{"formula": "F2Na9O20Si4U3", "sg": "P2/m, monoclinic", "xc": "HSE06", "calculated VBM–CBM gap [eV]": 2.0}
{"formula": "Al4CFe8", "sg": "Pmm2, orthorhombic", "xc": "r2SCAN", "worst-axis resistivity scaling figure of merit ρ0 × λ [×10⁻¹⁶ Ω m²]": 93.0}
{"formula": "rhenium(VI) chloride", "sg": "R-3, rhombohedral", "xc": "r2SCAN+rVV10", "shear modulus μ [GPa]": 10.6, "Young's modulus [GPa]": 26.5, "lateral contraction ratio ν": 0.26, "crystallographic density Dx [g/cm3]": 3.99, "B [GPa]": 18.0, "universal anisotropy index A^U": 0.26}
{"formula": "KFeRhS3", "sg": "P21/m", "xc": "r2SCAN", "energy above hull (E_hull) [meV/atom]": 35, "crystal binding energy relative to isolated atoms [eV/atom]": 4.15, "crystallographic density Dx [g/cm3]": 3.94}
{"formula": "GePtZr", "sg": "Pnma, orthorhombic", "xc": "r2SCAN", "elastic stiffness constant C11 [GPa]": 270, "elastic stiffness constant C12 [GPa]": 132, "elastic stiffness constant C13 [GPa]": 119, "elastic stiffness constant C22 [GPa]": 275, "elastic stiffness constant C23 [GPa]": 134, "elastic stiffness constant C33 [GPa]": 333}
{"formula": "HfNO3Ta", "sg": "P21, monoclinic", "xc": "r2SCAN", "bulk/shear modulus ratio": 2.03, "vl [km s⁻¹]": 6.18, "transverse sound velocity [km s⁻¹]": 3.37, "average sound velocity [km s⁻¹]": 3.76, "characteristic Debye temperature Θ [K]": 501, "minimum lattice thermal conductivity κ_min [W m⁻¹ K⁻¹]": 1.4}
{"formula": "GaPd6Se2", "sg": "I4mm, tetragonal", "xc": "r2SCAN", "worst-axis resistivity scaling figure of merit ρ0 × λ [×10⁻¹⁶ Ω m²]": 53.9}
{"formula": "Y3ScGa12", "sg": "P4/mmm", "xc": "r2SCAN", "cell volume per atom [Å^3/atom]": 19}
{"formula": "InPtTi", "sg": "P-62m, hexagonal", "xc": "MACE-MPA-0 (machine-learned potential)", "GH [GPa]": 40.68, "Young's modulus E in the Hill approximation [GPa]": 111.4, "second-order elastic constant C11 [GPa]": 226.3, "second-order elastic constant C12 [GPa]": 143.0, "second-order elastic constant C13 [GPa]": 117.4, "second-order elastic constant C33 [GPa]": 138.8}
{"formula": "F5MnRb2", "sg": "P4/mmm, tetragonal", "xc": "r2SCAN+U", "ΔE to next VB (same spin) [eV]": 1.57}
{"formula": "CuAs2F8", "sg": "C2/m", "xc": "r2SCAN+U+rVV10", "number of electrons in occupied 3d states per Cu atom": 9.1, "centroid of the occupied Cu 3d PDOS (E_VBM = 0) [eV]": -2.83, "number of electrons in occupied 4s states per As atom": 1.6, "centroid of the occupied As 4s PDOS (E_VBM = 0) [eV]": -6.19, "number of electrons in occupied 4p states per As atom": 1.3, "centroid of the occupied As 4p PDOS (E_VBM = 0) [eV]": -4.08}
{"formula": "Fe5Si3(1 0 4) surface", "sg": "P4/mmm, tetragonal", "xc": "r2SCAN", "surface energy σ [J m⁻²]": 1.8}
{"formula": "As2InNaSr", "sg": "C2/m, monoclinic", "xc": "r2SCAN+rVV10 shifted to the HSE06 gap", "index of refraction for 589 nm light polarized perpendicular to the bc-plane": 3.25, "nb(589 nm)": 3.26, "refractive index along the c axis at 589 nm": 3.32}
{"formula": "Ag2HgS4Si", "sg": "Pmn21, orthorhombic", "case": "-4.5% biaxial strain in the (001) plane", "xc": "GW (G0W0@PBEsol)", "calculated VBM–CBM gap [eV]": 1.3}
{"formula": "AuLa2Sb", "sg": "Cmcm, orthorhombic", "xc": "r2SCAN+rVV10", "mean La Bader volume [Å^3]": 24.3, "mean Au Bader volume [Å^3]": 33.7, "mean Sb Bader volume [Å^3]": 42.4}
{"formula": "LaMg6Sn6", "sg": "Immm", "xc": "r2SCAN", "mean Bader charge on lanthanum atoms [e]": 1.39, "mean Bader charge on magnesium atoms [e]": 1.50, "mean Bader charge on tin atoms [e]": -1.73}
{"formula": "CrRb3Te4", "sg": "I-43m, cubic", "case": "-1.5% biaxial strain in the (001) plane", "xc": "HSE06", "highest spin moment of any atom [Bohr magnetons]": 2.928}
{"formula": "tantalum triselenide", "sg": "P21/m, monoclinic", "xc": "r2SCAN+rVV10", "number of electrons in occupied 5d states per Ta atom": 3.8, "number of electrons in occupied 4p states per Se atom": 4.3, "occupied Se 4p band center relative to the Fermi level [eV]": -4.15}
{"formula": "TiPd2O6", "sg": "P-31m", "xc": "vdW-DF-cx", "remark": "without LO-TO splitting", "highest phonon wavenumber at q = 0 (without LO–TO splitting) [cm-1]": 702}
{"formula": "samarium oxide bromide", "sg": "P4/nmm, tetragonal", "xc": "r2SCAN+D3(BJ)", "calculated VBM–CBM gap [eV]": 0.2}
{"formula": "C16H12N4S2", "sg": "P-1, triclinic", "xc": "r2SCAN+rVV10", "electron effective mass [m0]": 2.30}
{"formula": "KCu2InCl6", "sg": "R-3", "xc": "r2SCAN+rVV10", "E(VB) − E(VB−1) [eV]": 0.00}
{"formula": "BiF9Fe2", "sg": "P321, trigonal", "xc": "optB88-vdW", "remark": "not the ground state", "hole effective mass mh* harmonically averaged over directions [m0]": 1.311, "highest spin moment of any atom [Bohr magnetons]": 4.184}
{"formula": "W3Te", "sg": "Pm-3n", "xc": "r2SCAN-L", "cell volume per atom [Å^3/atom]": 17}